Computed values

Within GGA-PBEsol, silver thioaluminate (AgAlS2) [P63/mmc] is found to have a volume of the conventional unit cell of 154.1 Å³ and a number of atoms in the cell of 8.
FeMn2Ni [P2/m] was studied in DFT-LDA (remark: doubtful), where its volume of the conventional unit cell equals 40.26 Å³ and its number of atoms in the cell equals 4.
Within r2SCAN+rVV10, InGaAl2P2SbAs [Cm] is found to have a volume of the conventional unit cell of 385.7 Å³ and a number of formula units Z of 2.
LaIBr2 [Cmc21] was studied in SevenNet-l3i5+D3(BJ) (machine-learned potential), where its volume of the conventional unit cell equals 534.4 Å³ and its number of formula units Z equals 4.
Within r²SCAN, lanthanum monosilicate (La2SiO5) [P21/c] is found to have a volume of the conventional unit cell of 469.4 Å³ and a number of atoms in the cell of 32.
Within r²SCAN, WSO6 [P4mm] is found to have a volume of the conventional unit cell (Z = 1) of 96.44 Å³.
FeCoRhGa [F-43m] was studied in r²SCAN, where its volume of the conventional unit cell equals 201.4 Å³ and its number of formula units Z equals 4.
Within HSE06+D3, wurtzite gallium mononitride [P63mc] is found to have a volume of the conventional unit cell (Z = 2) of 44.48 Å³ and a volume per atom of 11.12 Å³.
Within r²SCAN, NbAuGa [P21/m] is found to have a volume of the conventional unit cell (Z = 2) of 101.5 Å³.
Within GGA-PBEsol, magnesium antimonate (MgSb2O6) [P-31m] is found to have a volume of the conventional unit cell of 105.9 Å³ and a number of formula units Z of 1.
Within MACE-MPA-0 (machine-learned potential), NaScZr2O6 [I-42m] is found to have a volume of the conventional unit cell (20 atoms) of 261.0 Å³.
NiZnAsBr [Pmmn] was studied in r2SCAN+rVV10, where its volume of the conventional unit cell equals 169.8 Å³ and its number of atoms in the cell equals 8.
CsRb2YI6 [R3] was studied in rev-vdW-DF2, where its volume of the conventional unit cell (hexagonal axes, 30 atoms) equals 1565 Å³ and its volume per atom equals 52.17 Å³.
Within GGA-PBE, PtNiSi2 [Pmn21] is found to have a volume of the conventional unit cell (Z = 2) of 111.0 Å³ and a volume per atom of 13.88 Å³.
chalcopyrite copper indium disulfide [I-42d] was studied in MACE-MPA-0 (machine-learned potential), where its volume of the conventional unit cell (Z = 4) equals 350.9 Å³.
hexagonal gadolinium trichloride was studied in r²SCAN, where its volume of the conventional unit cell (8 atoms) equals 196.4 Å³ and its volume per atom equals 24.55 Å³.
MgAu2Al [Fm-3m] was studied in revTPSS, where its volume of the conventional unit cell equals 264.6 Å³ and its number of formula units Z equals 4.
tetragonal strontium zirconium trioxide [I4/mcm] was studied in SevenNet-l3i5 (machine-learned potential), where its volume of the conventional unit cell equals 287.9 Å³ and its number of atoms in the cell equals 20.
TlCuMnTe2 [I-4m2] was studied in r2SCAN+rVV10, where its volume of the conventional unit cell (Z = 2) equals 261.9 Å³.
Within GGA-PBEsol, SrPbO2 [P-3m1] is found to have a volume of the conventional unit cell of 134.9 Å³ and a number of atoms in the cell of 8.
Within r²SCAN, MgMn5As4 [P-4m2] is found to have a volume of the conventional unit cell of 423.8 Å³ and a number of formula units Z of 2.
Within r²SCAN, AgZn5C3 [Pmc21] is found to have a volume of the conventional unit cell of 953.3 Å³ and a number of atoms in the cell of 72.
Within r2SCAN+rVV10, LaNiO2 [P4/mmm] is found to have a volume of the conventional unit cell of 52.00 Å³ and a number of formula units Z of 1.
Within GGA-PBEsol, PbGeHf2O6 [P4/mmm] is found to have a volume of the conventional unit cell (Z = 1) of 136.9 Å³ and a volume per atom of 13.69 Å³.
LiLaO2 [R-3m] was studied in HSE, where its volume of the conventional unit cell (hexagonal axes, 12 atoms) equals 171.9 Å³.
Within r2SCAN+rVV10, KNbO2 [Cm] is found to have a volume of the conventional unit cell (24 atoms) of 312.5 Å³.
V3Cu [Cmmm] was studied in SevenNet-0 (machine-learned potential) (remark: doubtful: it relaxed to a cell whose proportions differ from the given one's by over 8%), where its volume of the conventional unit cell (Z = 2) equals 106.2 Å³.
Sr5Np5O18 [P-1] was studied in r2SCAN+U, where its volume of the conventional unit cell equals 426.4 Å³, its number of atoms in the cell equals 28 and its volume per atom equals 15.23 Å³.
Within GGA-PBE, CaZnO2 [Cm] is found to have a volume of the conventional unit cell of 231.7 Å³ and a number of atoms in the cell of 16.
Within vdW-DF3-opt1, Ag4CuAuN2Te8 [P-4] is found to have a volume of the conventional unit cell (Z = 1) of 415.6 Å³.
Within OFR2, NbV3CN3 [P3m1] (remark: doubtful) is found to have a volume of the conventional unit cell (8 atoms) of 74.94 Å³.
Ti5Ta [P-62m] was studied in GGA-PBEsol, where its volume of the conventional unit cell equals 101.6 Å³, its number of atoms in the cell equals 6 and its volume per atom equals 16.94 Å³.